Computed values

We ran r²SCAN+rVV10 on HfW2O8 (Cmmm) and found that its theoretical density is 7.05 g/cc, its energy relative to competing phases is 306 meV atom⁻¹, its energy of cohesion is 6.65 eV atom⁻¹ and its DOS at E_F is 0.17 per eV per atom. We ran r2SCAN on Bi3Fe5O12 (Ia-3d) and found that its calculated energy band gap is 1.73 eV. We ran optB86b-vdW on Mo2Si (I4/mcm) (remark: doubtful: it includes the strain energy of another functional's geometry) and found that its formation enthalpy is -0.29 eV atom⁻¹. When Ti5Al3 (I4/mcm) is calculated with PET-OMat-S (machine-learned potential), the V/N is 16.8 Å^3/atom. We ran r2SCAN on BiCuZrS4 (Imma) and found that its ⟨V_Bader⟩(Bi) is 20.7 Å^3, its ⟨V_Bader⟩(Cu) is 15.2 Å^3, its ⟨V_Bader⟩(Zr) is 12.8 Å^3 and its ⟨V_Bader⟩(S) is 26.9 Å^3. When EuRhAl4Si2 (P4/mmm) is calculated with r2SCAN, the ε_2^inter(0.5 eV) is 50, the ε_2^inter(0.75 eV) is 36, the ε_2^inter(1 eV) is 29, the ε_2^inter(1.25 eV) is 26, the ε_2^inter(1.5 eV) is 24 and the ε_2^inter(2 eV) is 21. When Si(SeO3)2 (P21/c) is calculated with r2SCAN, the Si rms displacement from equilibrium along a, ⟨u_a²⟩^(1/2), at 298 K is 0.062 Å, the square root of the b-axis mean-square displacement of Si at 298 K is 0.077 Å, the u_rms of Si along c at 298 K is 0.071 Å, the Se rms displacement from equilibrium along a, ⟨u_a²⟩^(1/2), at 298 K is 0.068 Å, the square root of the b-axis mean-square displacement of Se at 298 K is 0.079 Å and the u_rms of Se along c at 298 K is 0.074 Å. When cubic SnTiO3 (Pm-3m) (started as Pm-3m) is calculated with PBEsol, the minimum optical phonon frequency ω_min at the Γ point (imaginary modes negative) is -187.4 cm⁻¹ and the birefringence (n_e − n_o) is 0.000.